{"compound": "Zn2AsN3", "space_group": "Cmc21, no. 36", "system": "carriers: electrons", "method": "full matrix elements in PBEsol, on HSE06's bands", "μn computed using full matrix elements [cm²/Vs]": 780}
{"compound": "AlN (aluminum nitride)", "space_group": "F-43m, no. 216", "method": "full matrix elements in PBEsol, on HSE06's bands", "μn computed using full matrix elements [cm²/Vs]": 590, "mobility of holes computed using the full matrix elements [cm²/Vs]": 26}